First-principles data

Crystal; Symmetry; Method; Remark; Result
Mn5Si3O12; Ia-3d; rev-vdW-DF2; -; "cell volume 1653 Å³; number of atoms in the cell 160; volume per atom 10.33 Å³"
trigonal ReTaS₂Te₂; P3m1; rev-vdW-DF2; -; "cell volume 131.4 Å³; number of atoms in the cell 6"
rhombohedral YAlO₃ (yttrium monoaluminate); R3̄c; SevenNet-0 (machine-learned potential); -; "cell volume (hexagonal axes) 312.3 Å³; number of atoms in the cell 30; volume per atom 10.41 Å³"
monoclinic Bi₄Pd₂Ir; C2/m; r²SCAN; -; cell volume (14 atoms) 337.8 Å³
rhombohedral LiN₃ (lithium azide); R3̄m; r²SCAN; -; cell volume (hexagonal axes, Z = 3) 131.3 Å³
hexagonal GaFe₃As; P6̄m2; r²SCAN; -; "cell volume 69.90 Å³; number of formula units Z 1"
tetragonal AlRh₂La₂Si; P4mm; r²SCAN; -; cell volume (Z = 1) 132.6 Å³
monoclinic C₁₄H₁₆MnN₂O₆; P2₁/c; r2SCAN+rVV10; -; "cell volume 684.1 Å³; number of formula units Z 2"
triclinic CuNa₄O₄; P1̄; r²SCAN; -; "cell volume 241.9 Å³; number of formula units Z 2"
hexagonal ordered HfTe₀.₅Se₀.₅; P6̄m2; r²SCAN; doubtful; cell volume (4 atoms) 84.25 Å³
tetragonal Al₂SrGe₂; I4/mmm; r²SCAN; -; cell volume (10 atoms) 223.7 Å³
Sr2CaTi3Si3; P63/mcm; r²SCAN; -; cell volume (Z = 2) 437.8 Å³
Nb4Mo3Mn; P4/mmm; r²SCAN; -; "cell volume 131.2 Å³; number of formula units Z 1; volume per atom 16.40 Å³"
beta-gallium monosulfide; -; LDA; -; cell volume (Z = 4) 166.9 Å³
orthorhombic Lu₂S₃ (lutetium(III) sulfide); Fddd; GGA-PBE; -; "cell volume 1952 Å³; number of atoms in the cell 80"
PtCuAl4; I422; optB88-vdW; -; "cell volume 193.2 Å³; number of formula units Z 2; volume per atom 16.10 Å³"
orthorhombic Ca₄H₈N₂; Pmc2₁; r²SCAN; -; cell volume (Z = 2) 345.0 Å³
orthorhombic MoRuCN; Amm2; HSE06; -; cell volume (Z = 4) 158.0 Å³
LiCo6P4; P-6m2; MACE-MPA-0 (machine-learned potential); -; "cell volume 122.7 Å³; number of atoms in the cell 11"
monoclinic AgNaGe₂H₆; Pm; GGA-PBEsol; -; "cell volume (Z = 1) 137.8 Å³; volume per atom 13.78 Å³"
monoclinic AlCuSeTe; Cc; PET-OMAD-S (machine-learned potential); -; "cell volume (16 atoms) 383.6 Å³; volume per atom 23.98 Å³"
trigonal Zr₂MoC₃; P3m1; r²SCAN; -; cell volume (Z = 1) 90.60 Å³
cubic AlIrNbLi; F4̄3m; SevenNet-0 (machine-learned potential); -; "cell volume 238.2 Å³; number of atoms in the cell 16"
triclinic SnAlNaTeSe₃; P1; PET-OMat-S (machine-learned potential); -; cell volume (Z = 1) 230.2 Å³